Q: What does r²SCAN+rVV10 give for amorphous Zr-Al-Sr-La-O-N (cation ratio Zr:Al:Sr:La = 64:17:14:5, N/(N+O) = 0.38) (remark: a learned potential made the glass)?
A: The Cahill-Pohl minimum thermal conductivity at 300 K is 0.98 W/(m K), the Cahill-Pohl minimum thermal conductivity at high temperature is 1.1 W/(m K), the longitudinal speed of sound is 5.64 km/s and the transverse speed of sound is 3.00 km/s.

Task: estimate the r²SCAN+rVV10 result for amorphous Sb–Te–Se (30 at.% Sb, 38 at.% Te and 32 at.% Se) (remark: a learned potential made the glass; its conductivities tend to be high).
Answer: Cahill-Pohl minimum thermal conductivity at 300 K 0.24 W/(m K), Cahill-Pohl minimum thermal conductivity at high temperature 0.24 W/(m K), longitudinal speed of sound 2.20 km/s and transverse speed of sound 1.17 km/s